Task: estimate the hybrid DFT (HSE06) result for B1 Mg1 O4 V1 [Cmcm, orthorhombic].
Answer: theoretical E_g 3.33 eV

In the lab, HfO2 (phase not stated) shows a band gap of 5.8 eV.
Task: estimate the hybrid DFT (HSE06) result for rutile HfO₂.
Answer: theoretical E_g 5.63 eV

Task: estimate the hybrid DFT (HSE06) result for Ni5PtSi3 [Amm2].
Answer: theoretical E_g 0.00 eV

Task: estimate the hybrid DFT (HSE06) result for In3AsSe2S [Pmn21].
Answer: theoretical E_g 1.00 eV